First-principles data

r2SCAN with hybrid band edges gives amorphous Y0.7B0.3O1.5 on 4H-SiC (remark: a learned potential made the glass; this method failed a lab check: barrier for electrons) an electron injection barrier of 0.802 eV.
r2SCAN+rVV10 with HSE06 band edges gives the ZrO2-terminated cubic perovskite-structured BaZrO3(001)/Pt(001) interface an n-SBH of 2.41 eV.
r2SCAN+rVV10 with HSE06 band edges gives Pnma NiSi(001) on R-3 SbI3(01-12) (remark: this method failed a lab check: a barrier's change between two metals on one substrate) an n-SBH of 0.953 eV and a p-SBH of 1.24 eV.
r2SCAN+rVV10 with HSE06 band edges gives hexagonal NbN(10-12) on top of NiO(100) (remark: this method failed a lab check: a barrier's change between two metals on one substrate) an n-SBH of 2.58 eV and a p-SBH of 2.05 eV.
r2SCAN+rVV10 with HSE06 band edges gives Ag(111) on top of Ba2PbO4(110), fit 3 (remark: this method failed a lab check: a barrier's change between two metals on one substrate) an n-SBH of 0.519 eV and a p-SBH of 1.89 eV.
r2SCAN+rVV10 with HSE06 band edges predicts that LaNi2(100) on top of SrZn2As2(0001) (remark: this method failed a lab check: a barrier's change between two metals on one substrate) has an n-SBH of 0.70 eV and a p-SBH of 0.39 eV.
r2SCAN+rVV10 with HSE06 band edges predicts that the Sr-terminated orthorhombic perovskite-structured SrHfO3(101)/W(110) interface has an n-SBH of 1.55 eV.
r2SCAN+rVV10 with HSE06 band edges gives RuAl(100) on top of PtP2(100) (remark: this method failed a lab check: a barrier's change between two metals on one substrate) an n-SBH of 1.06 eV and a p-SBH of 0.698 eV.
In the lab, Pt on SiO2 (amorphous) shows a Schottky barrier for electrons of 4.3 eV (film, internal photoemission). r2SCAN+rVV10 with HSE06 band edges gives Pt(001) on SiO2(100) (rutile structure) an n-SBH of 3.13 eV.
r2SCAN+rVV10 with HSE06 band edges predicts that Fd-3m YPt2(110) on R-3m RbPrSe2(10-14) (remark: this method failed a lab check: a barrier's change between two metals on one substrate; 4f levels left out) has an n-SBH of 0.64 eV and a p-SBH of 1.87 eV.
r2SCAN with HSE06 band edges predicts that a film of VSn2 on GaN(0001) (remark: this method failed its lab check) has an n-SBH of 0.65 eV and a p-SBH of 2.50 eV.
r2SCAN+rVV10 with HSE06 band edges gives W2B(101) on top of Si2N2O(100) (remark: this method failed a lab check: a barrier's change between two metals on one substrate) an n-SBH of 3.95 eV and a p-SBH of 2.71 eV.